Computed values

compound	symmetry	system	functional	remark	result
orthorhombic Zn₂Mg₄Ba	Cmmm, no. 65	-	DFT-r2SCAN	-	modulus of the zinc nuclear quadrupole coupling e²Qq/h 3.16 MHz; highest ν_NQR(Zn) 0.906 MHz
rhombohedral ordered Ca₂NCl₀.₅I₀.₅	R3̄m, no. 166	-	DFT (LDA)	-	wavenumber of the lowest-lying optical phonon at the Brillouin zone centre (negative if imaginary) 68.18 cm-1
orthorhombic Au₃PtLa₄	Pmm2, no. 25	-	DFT-r2SCAN	-	bulk modulus K 74 GPa
triclinic VSbF₁₀	P1̄, no. 2	-	r²SCAN+rVV10	-	G 6.8 GPa; Young's modulus E 17.8 GPa; negative ratio of transverse to axial strain 0.30; density 3.52 g/cm^3; bulk modulus 14.0 GPa; universal elastic anisotropy index 2.5
Sc2AgGa2	C2/m	-	MACE-MPA-0 (machine-learned potential)	without LO-TO splitting	highest optical phonon frequency at Γ 230 cm-1
tetragonal GaZnPt₂Ca	I4̄m2, no. 119	-	DFT-r2SCAN	-	ρλ figure of merit along the worst transport axis 12.9 ×10⁻¹⁶ Ω m²
CaCuSn	Pnma	neutral Sn vacancy, 24-atom cell	DFT-HSE06	-	density of electronic states g(E) within roughly 0.4 eV on either side of the Fermi level 0.354 states/eV per atom
rhombohedral WBi₆O₁₂	R3̄, no. 148	nitrogen atom occupying an oxygen lattice site (NO), site 18f at 0.04 0.17 0.88	r²SCAN+rVV10 with HSE06 band edges	-	emission FWHM at room temperature for electron capture in charge state 0 0.60 eV